Simulation summary

DFT-r2SCAN predicts that Ni4GaGe3 (Pmc2_1) has a N_3d(EF) of Ni in states/(eV·Ni atom) of 0.47, a N_4s(EF) of Ga in states/(eV·Ga atom) of 0.041, a N_4p(EF) of Ga in states/(eV·Ga atom) of 0.23, a N_4s(EF) of Ge in states/(eV·Ge atom) of 0.045 and a N_4p(EF) of Ge in states/(eV·Ge atom) of 0.26.
DFT-r2SCAN predicts that Hf2Ir5Ge (Pbam) has a plasma energy of 2.49 eV, a root mean square (RMS) electron velocity on the Fermi surface of 3.37 ×10⁵ m/s, a bulk resistivity × electron mean free path of 29.1 ×10⁻¹⁶ Ω m², a minimum plasma frequency of 1.81 eV, a largest principal plasma frequency of 2.98 eV and a ρλ along the most favorable axis of 20.1 ×10⁻¹⁶ Ω m².
r²SCAN+rVV10 gives Zr3S4Se2 (C2/m) (remark: doubtful: it includes the strain energy of another functional's geometry) a formation enthalpy of -1.76 eV/atom.
DFT-HSE06 gives C30H22Cl2CuN2O12 (P-1) a calculated band-gap energy of 3.53 eV.